Calculated properties

r²SCAN run on tetragonal La₂AgZn₄Ge₃ [P4̄m2] finished: calculated bandgap energy = 0.00 eV
r²SCAN run on hexagonal LaRhPdIn [P6̄m2] finished: modulus of elasticity in shear = 28.3 GPa, E-modulus = 76.4 GPa, negative ratio of transverse to axial strain = 0.35, D_calc = 8.91 g/cm3, inverse volume compressibility = 83.4 GPa, Ranganathan–Ostoja-Starzewski anisotropy index = 0.09
r²SCAN+rVV10 run on monoclinic CuCoAuSe₃ [P2₁/m] finished: D_calc = 8.22 g/cm3, decomposition energy ΔEd (compound minus competing phases) = 45 meV atom⁻¹, atomisation energy per atom = 3.73 eV/atom, total density of states (TDOS) at EF = 0.16 per eV per atom
r²SCAN with HSE06 band edges run on CuZn2InSe4 [I-42m], Pm on In's site, in the growth that favours it most finished: formation energy (EF = Eg/2) = 1.25 eV
r²SCAN + spin-orbit coupling run on tetragonal Y₃Co₂In [P4/mmm] finished: orbital magnetic moment of cobalt with spins along c = 0.055 μB, orbital contribution to the Co magnetic moment with spins oriented along the a axis = 0.059 μB
r²SCAN run on orthorhombic SrCaZnAsP [Cmc2₁], (010)-oriented surface, terminated by Sr over As finished: surface relaxation Δz of the outer Sr atoms (relative to the slab center, outward positive) = -0.22 Å
HSE run on monoclinic SrSiP₂ [C2/c] finished: calculated smallest valence-to-conduction band separation at the same k-point = 1.60 eV, calculated band-gap energy (incl. SOC) = 1.56 eV
r²SCAN run on monoclinic ordered Ga₀.₇₅Al₀.₂₅N [Cm], aluminum 2p core state, reference: aluminium, in space group 225 finished: core-level binding energy referenced to the VBM = 71.79 eV, core-level ΔEb = -0.91 eV, initial-state contribution to the binding energy shift = -2.65 eV, final-state contribution to the CLS = 1.74 eV
HSE run on La2CoPtO6 [P21/c], neutral La vacancy, 40-atom cell, from the pure elements (remark: doubtful: it includes the strain energy of another functional's geometry) finished: defect formation enthalpy ΔHf = 11.21 eV
r²SCAN+U+rVV10 and HSE06 run on tetragonal Cs₃MnCl₅ [I4/mcm] finished: high-frequency dielectric constant ε∞ = 2.58, ionic dielectric constant ε_ion = 3.38, refraction index = 1.61, optical birefringence = 0.002, normal-incidence reflectance below the band gap = 0.054, electronic contribution to the polarizability = 25.1 Å³ per formula unit
r²SCAN run on orthorhombic Sc₂CrB₆ [Pbam] finished: unscreened plasma energy of the conduction electrons = 1.82 eV, lowest unscreened intraband plasma energy over electric-field directions = 1.00 eV, lowest plasmon energy ħω_pl = 21.31 eV, solar absorptance αs (opaque) = 51 %, T_vis of a 10 nm film = 28 %, width of the hyperbolic frequency range = 0.00 eV
r²SCAN run on rhombohedral SrZnCr₂O₈ [R3̄], 300 K finished: κ_lat = 1.3 W/(m·K), isotopically pure κph = 1.3 W/(m·K), lattice thermal conductivity κL for 100 nm grains = 1.2 W/(m·K), lattice thermal diffusivity = 0.51 mm²/s, isochoric volumetric heat capacity = 2.45 MJ/(m³ K), heat-capacity-weighted anharmonic linewidth (% of frequency) = 6.1
r²SCAN + spin-orbit coupling run on monoclinic Au₃P₁₁ [Cm] (remark: The undoped crystal's own electrons and holes change the coefficient by 10 μV/K or more up to 10¹⁸ per cm³ at 900 K, and the second set's often at heavier doping and lower temperature too. Those values hang on the gap, and on giving electrons and holes the same relaxation time. r2SCAN usually makes a gap too narrow. HSE06 gives these bands a gap of 1.06 eV) finished: Seebeck coefficient S of the undoped material at 600 K = 166 uV/K, Seebeck coefficient S of the undoped material at 900 K = 124 uV/K
HSE06 + spin-orbit coupling run on trigonal PbB₂O₃F₂ [P31m], conduction electrons finished: S at carrier concentration 1e+18 cm⁻³ and T = 900 K = -807 uV/K, S at carrier concentration 1e+19 cm⁻³ and T = 900 K = -608 uV/K, S at carrier concentration 1e+20 cm⁻³ and T = 900 K = -410 uV/K, S at carrier concentration 1e+21 cm⁻³ and T = 900 K = -215 uV/K
r²SCAN+rVV10 run on monoclinic Na₂In₂GeSe₆ [Cc] finished: D_calc = 4.38 g/cm3, decomposition energy ΔEd (compound minus competing phases) = -5 meV atom⁻¹, atomisation energy per atom = 3.35 eV/atom; vs expt.: density 4.38 g/cm³ (monoclinic, calculated from X-ray cell)
r²SCAN + spin-orbit coupling run on Ag2SiS3 [Cc] finished: magnitude of the valence-band spin splitting = 28 meV, conduction-band spin splitting = 0.00 meV
r²SCAN run on tetragonal V₁₄MoIr [P4/mmm] finished: nearest-neighbour V–V distance = 2.58 Å, minimum vanadium–iridium bond distance d_min = 2.60 Å, minimum vanadium–molybdenum bond distance d_min = 2.60 Å
r²SCAN run on tetragonal Mg₃Co₄Ge₃ [P4/nmm] finished: D_calc = 5.91 g/cm3, decomposition energy ΔEd (compound minus competing phases) = 10 meV atom⁻¹, atomisation energy per atom = 3.75 eV/atom, total density of states (TDOS) at EF = 0.44 per eV per atom
r²SCAN run on monoclinic KS₂O₃ (potassium tetrathionate) [Cc] finished: mean net atomic charge of K from Bader analysis = 0.90 e, mean net atomic charge of S from Bader analysis = 1.64 e, mean net atomic charge of O from Bader analysis = -1.39 e
GGA-PBEsol run on tetragonal B₂CSe [I4̄2d] finished: enthalpy of formation = 0.04 eV/atom
LDA run on tetragonal ordered Mg₀.₄Zn₀.₆Te [I4̄m2], uniaxially strained by +0.75% along [110] finished: calculated bandgap energy = 1.57 eV
r²SCAN run on orthorhombic Lu₃Ir [Pnma] finished: (ρλ)_max (worst transport axis) = 31.0 ×10⁻¹⁶ Ω m²
r²SCAN run on rhombohedral Sr₆BiFe(BO₃)₆ [R3̄] finished: enthalpy of formation = -2.80 eV/atom
r²SCAN+U run on V4O3F9 [P1] finished: effective hole mass 7° away from the [110] direction = 2.3 m₀, effective hole mass 5° away from the [11̄0] direction = 6.3 m₀
r²SCAN run on Ca2MgCu2 [C2/c] finished: (ρλ)_max (worst transport axis) = 17.7 ×10⁻¹⁶ Ω m²
r²SCAN run on orthorhombic Zn₂GaO₂N [Cmc2₁], (010)-oriented surface, terminated by Zn₂GaO₂N over Zn₂GaO₂N finished: surface relaxation Δz of the outer O atoms (relative to the slab center, outward positive) = -0.06 Å, surface relaxation Δz of the outer Zn atoms (relative to the slab center, outward positive) = -0.29 Å, surface relaxation Δz of the outer N atoms (relative to the slab center, outward positive) = 0.12 Å, surface relaxation Δz of the outer Ga atoms (relative to the slab center, outward positive) = -0.34 Å
r²SCAN+rVV10 run on triclinic C₁₁H₉Cl₂NO₆ [P1̄] finished: electron effective mass m* = 32.00 m₀
HSE run on monoclinic Na₄NiI₆F [Cm] finished: calculated smallest valence-to-conduction band separation at the same k-point = 1.06 eV
r²SCAN+rVV10 run on orthorhombic NaEu₂Se₃ [Immm] finished: density of states at the Fermi level = 1.16 per eV per atom
r²SCAN run on monoclinic Sr₈MgAu₂ [C2/m] finished: plasma frequency ωp = 2.07 eV, rms band velocity at the Fermi level = 2.83 ×10⁵ m/s, interconnect figure of merit ρλ = 36.0 ×10⁻¹⁶ Ω m², lowest plasma frequency ωp = 1.79 eV, Drude plasma energy (maximum over directions) = 2.26 eV, electrical resistivity times electron mean free path (ρ·λ) for transport along the best axis = 31.1 ×10⁻¹⁶ Ω m²
r²SCAN run on tetragonal Ba₅In₂As [I4/mcm] finished: Ba 5p orbital occupancy per atom = 6.0, normalized first moment of the occupied Ba 5p projected density of states about EF = -14.35 eV, In 5s orbital occupancy per atom = 1.5, normalized first moment of the occupied In 5s projected density of states about EF = -4.98 eV, In 5p orbital occupancy per atom = 3.2, normalized first moment of the occupied In 5p projected density of states about EF = -0.91 eV
r²SCAN run on orthorhombic HfZr₂Cu₃Al₃ [Amm2] finished: modulus of elasticity in shear = 81.4 GPa, E-modulus = 204 GPa, negative ratio of transverse to axial strain = 0.25, D_calc = 7.14 g/cm3, inverse volume compressibility = 136 GPa, Ranganathan–Ostoja-Starzewski anisotropy index = 0.46